Calculated properties

ThOHCl (R-3m); LDA; unit cell volume (hexagonal axes) 383.7 Å³; number of formula units Z 6; volume per atom 15.99 Å³
orthorhombic NbO5P; r²SCAN; conventional cell volume (28 atoms) 409.4 Å³
Al8Au2PdY4Zn (Cm, #8); r²SCAN; cell volume 610.8 Å³; number of formula units Z 2
HgLa2O6Ti (P21/c, #14); r²SCAN; unit cell volume 276.6 Å³; number of formula units Z 2
SiSn (P3m1); GGA-PBEsol; unit cell volume (38 atoms) 1023 Å³
Fe2GaNi6 (C2/m, #12); r²SCAN; unit cell volume 200.2 Å³; number of atoms in the cell 18
NbNi2Ta3W6 (Immm, #71); GGA-PBEsol; unit cell volume 371.9 Å³; number of formula units Z 2; volume per atom 15.50 Å³
CGe7Si8 (F-43m, #216); GGA-PBEsol; unit-cell volume 1267 Å³; number of formula units Z 4; volume per atom 19.80 Å³
C2TaV (P-6, #174); GGA-PBE; volume of the unit cell 132.5 Å³; number of atoms in the cell 12
Ag3Cu3Sn2 (Pm, #6); GGA-PBEsol; cell volume V (Z = 1) 129.9 Å³; volume per atom 16.24 Å³
BiGaMg2O6 (R3, #146); vdW-DF2; unit cell volume (hexagonal axes) 356.9 Å³; number of atoms in the cell 30
TbNi3CuSn (R3m); r²SCAN; unit cell volume (hexagonal axes, Z = 3) 262.6 Å³; volume per atom 14.59 Å³